cubic CsSnBr3 in Pm-3m
functional: r2SCAN+rVV10, from the elastic constants
vL (polycrystal): 2.99 km/s
polycrystalline transverse sound velocity: 1.59 km/s
Debye temperature (TD) derived from the elastic tensor: 149 K

omeiite (OsAs2) in Pnnm, No. 58
functional: r2SCAN, from the elastic constants
vL (polycrystal): 5.71 km/s
polycrystalline transverse sound velocity: 3.48 km/s
Debye temperature (TD) derived from the elastic tensor: 441 K

GeIr2Se2S in P21
functional: r2SCAN+rVV10, from the elastic constants
vL (polycrystal): 5.49 km/s
polycrystalline transverse sound velocity: 3.20 km/s
Debye temperature (TD) derived from the elastic tensor: 408 K

Ti3CoB2 in Amm2, No. 38
functional: PBE, from the elastic constants
vL (polycrystal): 7.70 km/s
polycrystalline transverse sound velocity: 4.43 km/s
Debye temperature (TD) derived from the elastic tensor: 643 K

Ca2EuPt3P3 in P-62m, No. 189
functional: PBE, from the elastic constants
vL (polycrystal): 4.16 km/s
polycrystalline transverse sound velocity: 2.12 km/s
Debye temperature (TD) derived from the elastic tensor: 256 K

Zn2Pt3O8 in C2/m
functional: r2SCAN, from the elastic constants
vL (polycrystal): 4.82 km/s
polycrystalline transverse sound velocity: 2.37 km/s
Debye temperature (TD) derived from the elastic tensor: 335 K